Computed values

With PBE, we obtain for Ge3Si (space group P-4m2) a conventional cell volume of 91.91 Å³ and a number of formula units Z of 1. With PBE+U, we obtain for Cs4MnCu3F12 (space group Im-3m) a volume of the unit cell (Z = 2) of 631.2 Å³ and a volume per atom of 15.78 Å³. With r2SCAN, we obtain for NaLiO2 (space group P63/mmc) a volume of the conventional unit cell (8 atoms) of 80.32 Å³. With PBEsol, we obtain for Hf2NiCu (space group Amm2) a unit-cell volume (Z = 2) of 128.7 Å³. With SG4, we obtain for TaNiB (space group Cmcm) a unit cell volume of 130.8 Å³, a number of atoms in the cell of 12 and a volume per atom of 10.90 Å³. Calculations on Ba4GdCo3O12 (space group Cm) with r²SCAN+U yield a unit cell volume of 547.6 Å³, a number of formula units Z of 2 and a volume per atom of 13.69 Å³. With HSE06, we obtain for Cu2SiSe3 (space group Cc) a volume of the conventional unit cell of 505.2 Å³, a number of atoms in the cell of 24 and a volume per atom of 21.05 Å³. With PBEsol, we obtain for ZrFe6Ge4Si2 (space group P6/mmm) (remark: doubtful) a unit cell volume (13 atoms) of 165.9 Å³.